First-principles data

DFT (r2SCAN) predicts that tetragonal NbW5Mo4 [P4/mmm] has an ε_1 at 633 nm of 0.02 and an absorptive part ε_2 of the complex permittivity for 633 nm light of 29.

r2SCAN + SOC gives electrons in monoclinic TaSe3 [P21/m] (remark: The undoped crystal's own electrons and holes change the coefficient by 10 μV/K or more up to 10²⁰ per cm³ at 300 K, up to 10²⁰ at 600 K and up to 10²¹ at 900 K, and the second set's often at heavier doping and lower temperature too. Those values, of which some even have their sign reversed, hang on the overlap, and on giving electrons and holes the same relaxation time. r2SCAN can close a real gap. HSE06 gives these bands no gap) a thermopower S with 1e+18 carriers/cm³ at 300 K of 31 μV K⁻¹, a thermopower S with 1e+19 carriers/cm³ at 300 K of 29 μV K⁻¹, a thermopower S with 1e+20 carriers/cm³ at 300 K of 14 μV K⁻¹ and a thermopower S with 1e+21 carriers/cm³ at 300 K of -10 μV K⁻¹.

DFT (r2SCAN) predicts that Ni4Pt3 [Immm] has an absorption cross section per unit volume of a small sphere in water from 400 to 700 nm of 13 μm²/μm³ and an absorption cross section per unit volume of a small sphere in water from 700 to 1350 nm of 3.1 μm²/μm³.

WC predicts that NaIrSe2 [R-3m] (remark: doubtful: it includes the strain energy of another functional's geometry) has a ΔH_f of -0.58 eV/atom.

DFT (r2SCAN) gives alpha-KHF2 a highest phonon frequency ω_max of 1701 1/cm, an ω_LO,max at Γ of 1701 1/cm, a DOS-weighted average phonon frequency ω_av of 476 1/cm, a Debye characteristic temperature from the first moment of the phonon spectrum of 913 K, a largest phonon DOS gap of 553 1/cm and a zero-point vibrational energy (ZPVE) of 88.5 meV per atom.

TASK predicts that trigonal CaSr2As2 [P-3m1] has a hole eff. mass (directional harmonic avg.) of 0.489 m₀.

DFT-PBEsol predicts that trigonal CdZrN2 [P3m1] (remark: without LO-TO splitting) has a highest phonon wavenumber at q = 0 (without LO–TO splitting) of 638 1/cm.

DFT (r2SCAN) gives orthorhombic MnPtZn2 [Pmmn] (remark: metallic, and in good metals electrons carry most of the heat) a bulk-to-shear modulus ratio of 2.53, a longitudinal speed of sound of 4.39 km/s, a shear wave velocity of 2.23 km/s, an average sound velocity of 2.50 km/s, a Debye temperature T_D of 308 K and a minimum lattice contribution to the thermal conductivity of 0.84 W m-1 K-1.

DFT (r2SCAN) predicts that tetragonal La2FeAgC [P4/mmm] has a logarithmic volume derivative of the magnetic moment of 1.04 and a bulk modulus B of 78.1 GPa.

HSEsol gives a neutral vacancy on the Ga sublattice (V_Ga) (site 3 of 3) in tetragonal MgLa2Au3Ga4 [P-4m2] (30-site supercell) a mean density of states in a window of roughly ±0.4 eV centred on E_F of 0.419 states/eV per atom.

DFT (r2SCAN) gives La3PdAg2 [Cmmm] a rigidity modulus of 14.7 GPa, a Young's modulus of 40.8 GPa, a Poisson's coefficient ν of 0.39, a crystallographic density D_x of 7.70 g/cm3, a bulk modulus B of 60.4 GPa and an elastic anisotropy (universal index) of 0.11.

DFT (r2SCAN) predicts that tetragonal CaPdPt2B [P4/mmm] (remark: elastically unstable) has a 11 component of the elastic stiffness tensor in Voigt notation of 284 GPa, a 12 component of the elastic stiffness tensor in Voigt notation of 89.6 GPa, a 13 component of the elastic stiffness tensor in Voigt notation of 111 GPa, a 33 component of the elastic stiffness tensor in Voigt notation of 194 GPa, a 44 component of the elastic stiffness tensor in Voigt notation of 9.2 GPa and a 66 component of the elastic stiffness tensor in Voigt notation of -14.7 GPa.

DFT (r2SCAN) gives orthorhombic Co2C [Pnnm] a reflectivity at 450 nm of 48 %, a reflectivity at 550 nm of 51 %, a reflectivity at 633 nm of 50 % and a reflectivity at 650 nm of 51 %.

r2SCAN+rVV10 predicts that monoclinic SrCa3Pd2 [C2/m] has an exfoliation energy (E_exf) of 54.7 meV/Å^2, an exfoliation energy E_exf of 241 meV per atom, a N(E_F) of the monolayer of 0.61 per eV per atom, a Φ_monolayer of 2.91 eV and a layer thickness between outermost atomic planes of 4.65 angstrom.

DFT (r2SCAN) predicts that the tetragonal TiMoN (110) surface [I41md] (film thickness 4.4 Å) has a mean density of states in a window of roughly ±0.2 eV centred on E_F of 0.887 states/eV per atom.

hybrid DFT (HSE06) predicts that rhombohedral Eu3MoO6 [R-3] has a calculated single-spin-channel band gap of 4.76 eV.

SOGGA gives B20 RuGe [P213] ([001] axis strained uniaxially by -1%) a minimum optical phonon frequency ω_min at the Γ point (imaginary modes negative) of 119.9 1/cm.

r2SCAN+rVV10 gives Fm-3m Rh(111)/I-42d CuBSe2(103) a shortest nearest-neighbour distance across the interface of 2.12 angstrom and an interface dipole potential step ΔV of 0.739 eV.

DFT-PBEsol gives LaYAuZn [P4mm] a (ρλ)_avg over directions of 15.54 10⁻¹⁶ Ω m², a ρλ figure of merit for basal-plane transport of 13.83 10⁻¹⁶ Ω m², a (ρλ)_c of 20.61 10⁻¹⁶ Ω m², a ν_H of 0.321, an isotropic aggregate V_P of 3.552 km/s and a polycrystalline shear wave velocity of 1.823 km/s.

r2SCAN + SOC gives tetragonal Mg2NbNi9 [P4/mmm] a spin magnetisation of 0.18 T.

DFT (r2SCAN) gives orthorhombic ZrNiAl [Pnma] an average Bader volume of Zr of 14.7 Å³, an average Bader volume of Ni of 23.3 Å³ and an average Bader volume of Al of 9.8 Å³.

DFT (r2SCAN) predicts that monoclinic Y4AuPSe2 [P2/m] has an absorption cross section per unit volume of a small sphere in water from 400 to 700 nm of 18 μm²/μm³ and an absorption cross section per unit volume of a small sphere in water from 700 to 1350 nm of 14 μm²/μm³.

DFT (r2SCAN) gives orthorhombic SrFe2Si2 [Fddd] a Sr 4d projected DOS at the Fermi level (states/eV per Sr atom) of 0.19, a Fe 3d projected DOS at the Fermi level (states/eV per Fe atom) of 0.82 and a Si 3p projected DOS at the Fermi level (states/eV per Si atom) of 0.11.

r2SCAN+U gives Sr3Hf2VO9 [C2/m] a CBM effective mass of 1.30 m₀.

DFT (r2SCAN) predicts that Ti3IrN [Cmcm] has an ω_p of 2.70 eV, a v_F,rms of 3.29 ×10⁵ m/s, a product of resistivity and mean free path of 23.0 ×10⁻¹⁶ Ω m², an ω_p,min of 2.02 eV, a largest principal plasma frequency of 3.14 eV and a ρ_0λ along the best axis of 17.3 ×10⁻¹⁶ Ω m².

hybrid DFT (HSE06) gives tetragonal NbSbTe [P4/nmm] (fixed PuSbTe cell) a mean density of states in a window of roughly ±0.2 eV centred on E_F of 0.534 states/eV per atom.

r2SCAN+rVV10 predicts that monoclinic EuPSe3 [P21/c] has a vibrational free energy at 50 K of 31 meV per atom, a vibrational free energy at 100 K of 25 meV per atom, a vibrational free energy at 200 K of 2 meV per atom, a vibrational free energy at 298 K of -33 meV per atom, a vibrational free energy at 600 K of -179 meV per atom and a vibrational free energy at 1000 K of -433 meV per atom.

DFT (r2SCAN) predicts that monoclinic Fe2Sb2O7 [C2/m] (fixed Fe2As2O7 cell) (remark: doubtful: it relaxed to a cell whose proportions differ from the given one's by over 8%) has a minimum optical phonon frequency ω_min at the Γ point (imaginary modes negative) of -1022 1/cm.

r2SCAN+U+rVV10 predicts that tetragonal PdV2O6 [P42/mnm] has a max. atomic moment of 0.77 μB, a J_s of 0.00 T and a FM stabilisation energy against the most favourable competing order of -21 meV per magnetic atom.

DFT (r2SCAN) predicts that orthorhombic HfPdIn [Cmcm] has a calculated electronic band gap of 0.00 eV.

r2SCAN+rVV10 predicts that Pnma HfSi(110)/Fd-3m C(100), lattice match 3 has a shortest nearest-neighbour distance across the interface of 1.97 angstrom and an interface dipole potential step ΔV of -1.13 eV.

HSE06, with r2SCAN's spin-orbit correction predicts that monoclinic Cd2Ge2As3P [C2] has a calculated cell absorber E_g of 0.78 eV.